DFT results

Crystal  Space group  Functional  Result
CaNi2RuO6  R3  r²SCAN+U  mean Bader charge (Ca) 1.60 e; mean Bader charge (Ni) 1.38 e; mean Bader charge (Ru) 2.12 e; mean Bader charge (O) -1.08 e
orthorhombic Mg<sub>3</sub>Rh<sub>5</sub>Si<sub>6</sub>  Pmmn, #59  DFT-r2SCAN  mean Bader charge (Mg) 1.62 e; mean Bader charge (Rh) -1.59 e; mean Bader charge (Si) 0.51 e
tetragonal Al<sub>4</sub>Ca<sub>2</sub>Ga<sub>3</sub>Pd  P-4m2, #115  DFT-r2SCAN  mean Bader charge (Ca) 1.38 e; mean Bader charge (Pd) -1.86 e; mean Bader charge (Ga) -1.86 e; mean Bader charge (Al) 1.17 e
NiP3O9  P-1  r²SCAN+U  mean Bader charge (Ni) 1.53 e; mean Bader charge (P) 3.87 e; mean Bader charge (O) -1.46 e
orthorhombic Ni<sub>6</sub>PdPt<sub>5</sub>  Immm, #71  DFT-r2SCAN  mean Bader charge (Ni) 0.41 e; mean Bader charge (Pd) -0.17 e; mean Bader charge (Pt) -0.45 e
Ni8Pt6Zn  P-1  DFT-r2SCAN  mean Bader charge (Ni) 0.30 e; mean Bader charge (Pt) -0.50 e; mean Bader charge (Zn) 0.61 e
φ-AgIn2  I4/mcm  DFT-r2SCAN  mean Bader charge (Ag) -0.42 e; mean Bader charge (In) 0.21 e
cubic AuLaYZn  F-43m, #216  DFT-r2SCAN  mean Bader charge (La) 1.35 e; mean Bader charge (Y) 1.61 e; mean Bader charge (Au) -1.87 e; mean Bader charge (Zn) -1.09 e
Ni3Zn2P  R-3m  DFT-r2SCAN  mean Bader charge (Ni) -0.13 e; mean Bader charge (Zn) 0.45 e; mean Bader charge (P) -0.50 e
VTe2  C2/m  r²SCAN+rVV10  mean Bader charge (V) 1.12 e; mean Bader charge (Te) -0.56 e
hexagonal B<sub>2</sub>Ir<sub>6</sub>Sn<sub>5</sub>  P-62m, #189  DFT-r2SCAN  mean Bader charge (Ir) -0.81 e; mean Bader charge (Sn) 0.88 e; mean Bader charge (B) 0.22 e
FeCu3Zn4  P4/mmm  DFT-r2SCAN  mean Bader charge (Fe) 0.12 e; mean Bader charge (Cu) -0.15 e; mean Bader charge (Zn) 0.08 e